Pm-3m YB6(111) on Fm-3m TiN(100) was studied in r²SCAN+rVV10, where its work of separation equals 1.26 J/m², its shortest distance across equals 1.56 Å and its contact potential equals 1.17 eV.
WRu3 in Pmmn was studied in r2SCAN, where its mean Bader basin volume (W) equals 13.3 Å³ and its mean Bader basin volume (Ru) equals 14.3 Å³.
CrB in Cmcm, #63 (+1.5% shear, axes [001] and [010]) was studied in r2SCAN, where its lowest optical phonon at the zone centre (negative if imaginary) equals 287.4 cm⁻¹.
Co2ZnGa5 in P42/m was studied in r2SCAN, where its resistivity times mean free path along worst axis equals 63.8 ×10⁻¹⁶ Ω m² and its spin polarisation of current equals 96 %.
Within PBEsol, GaBAsSb in I212121, #24 is found to have a formation energy of 0.09 eV/atom.
Within r2SCAN, VW3Mo4 in Pmmm is found to have a permittivity at 633 nm (ε1) of -0.78 and a permittivity at 633 nm (ε2) of 26.
Within HSE06, ScCaRbCl6 in P-31c, #163 is found to have a theoretical least direct gap of 5.91 eV and a theoretical band gap with spin-orbit coupling of 5.90 eV.
MgLi2BrCl3 in Amm2, #38 was studied in r2SCAN, where its density equals 2.597 g/cm³, its mean distance to the nearest neighbour equals 2.548 Å, its lattice constant a equals 3.688 Å, its lattice constant b equals 10.64 Å, its lattice constant c equals 7.312 Å and its mean distance from Br to its 4 nearest neighbours equals 2.685 Å.
Within r²SCAN+U, CrLi5Br4Cl4 in Cmmm, #65 is found to have an electron effective mass of 17.00 m_e.
CaGeO3 wollastonite(01-1) surface in P-1, #2 (terminated by O over O and O, from the bulk band edges) was studied in HSE06, where its surface electron affinity equals 2.90 eV.
NaMn5Br12 in C2/m was studied in r²SCAN+U+rVV10, where its energy above hull equals 23 meV/atom and its density equals 4.28 g/cm³.
ScNaFr2Cl6 in Fm-3m, #225 was studied in r²SCAN+rVV10, where its energy above hull equals 0.0 meV/atom, its density equals 4.19 g/cm³ and its formation energy with spin-orbit coupling equals -2.453 eV/atom.